Calculated properties

crystal, space group, theory, result
Al1 In1 O6 Ti1 Zn1, R3, PBEsol, unit-cell volume (hexagonal axes) 314.3 Å³; number of atoms in the cell 30
Mn4 O5 V1, Immm, r²SCAN+U, unit-cell volume 216.0 Å³; number of formula units Z 2
Al1 Bi2 Br5 S2, P-1, r²SCAN+D4, unit-cell volume 650.8 Å³; number of atoms in the cell 20
Be1 Cu2 Ge1 S4, I-42m, r2SCAN, unit-cell volume 274.2 Å³; number of formula units Z 2; volume per atom 17.14 Å³
O16 Sr1 V6, Amm2, PBE+U, unit-cell volume (Z = 2) 536.8 Å³; volume per atom 11.67 Å³
H1 S1 Tb1, P4/nmm, PBEsol, unit-cell volume (Z = 2) 88.77 Å³
Hf1 Ni1 Pt2, I4/mmm, rev-vdW-DF2, unit-cell volume (Z = 2) 121.4 Å³
Ca1 Na1 Sb1, F-43m, r2SCAN, unit-cell volume (Z = 4) 398.9 Å³; volume per atom 33.24 Å³
Ba2Y2O5, C2/m, PET-OMAD-S (machine-learned potential), unit-cell volume (Z = 2) 306.8 Å³
Ac1 Cl4 K1, Fd-3m, r2SCAN, unit-cell volume (96 atoms) 3005 Å³
As2 In4 N1 Sb1, Pm, PBE, unit-cell volume 216.4 Å³; number of formula units Z 1
C4 Nb1 Ta1 V2, P2/m, OFR2, unit-cell volume 80.44 Å³; number of formula units Z 1; volume per atom 10.06 Å³
Li7 Mo4 N8, R-3m, r2SCAN, "unit-cell volume (hexagonal axes, 57 atoms) 506.7 Å³; volume per atom 8.890 Å³"
Zn2GeSiAs4, I-4, r2SCAN, unit-cell volume (16 atoms) 351.8 Å³
cubic PbHfO3, Pm-3m, SevenNet-l3i5 (machine-learned potential), unit-cell volume 71.77 Å³; number of formula units Z 1; volume per atom 14.35 Å³
HoTa3WC5, P63mc, PBE, unit-cell volume 234.2 Å³; number of formula units Z 2
Al1 As1 Cd1 Se1, R3m, r²SCAN+rVV10, "unit-cell volume (hexagonal axes, Z = 3) 301.3 Å³"
CuGaSe2, I-42m, ωB97X, unit-cell volume 404.9 Å³; number of atoms in the cell 16
Ba1 O4 Pt1 Rb2, I-4m2, PBEsol, unit-cell volume 290.0 Å³; number of atoms in the cell 16
Ga1 In2 Nb3 Ru6, Immm, optPBE-vdW, unit-cell volume (24 atoms) 381.3 Å³
S1 Se5 Sn3, R3, PBE+D3(BJ), "unit-cell volume (hexagonal axes, Z = 3) 674.1 Å³"
Al1 Cu1 Hg2 Se4, I-4, PET-MAD-S 1.6 (machine-learned potential), unit-cell volume 404.9 Å³; number of atoms in the cell 16; volume per atom 25.31 Å³
Cs2HgI4, Fd-3m, r²SCAN+rVV10, unit-cell volume 3004 Å³; number of formula units Z 8; volume per atom 53.64 Å³
Ga1 Mo2 N1, P-6m2, r2SCAN, unit-cell volume 50.48 Å³; number of formula units Z 1; volume per atom 12.62 Å³
U2OsAl3, P63/mmc, rVV10, unit-cell volume 223.7 Å³; number of atoms in the cell 12
Au1 Zn1, Pmma, PBEsol, unit-cell volume 61.25 Å³; number of atoms in the cell 4
Na3CuO2, P42/mnm, r2SCAN, unit-cell volume 400.3 Å³; number of formula units Z 4
NiCo3, Pmmm, MACE-MPA-0 (machine-learned potential), unit-cell volume (Z = 1) 43.73 Å³
Nd3CuGa3, C2/m, r2SCAN, unit-cell volume 666.1 Å³; number of formula units Z 4; volume per atom 23.79 Å³
NaBiSSe, R3m, r2SCAN, "unit-cell volume (hexagonal axes, Z = 3) 304.5 Å³; volume per atom 25.37 Å³"
Al4 Ga2 La1 Zn1, P4/mmm, PET-MAD-S 1.6 (machine-learned potential), unit-cell volume 151.7 Å³; number of formula units Z 1; volume per atom 18.96 Å³
Cs3AuBr2, I4/mmm, r²SCAN+rVV10, unit-cell volume 558.9 Å³; number of formula units Z 2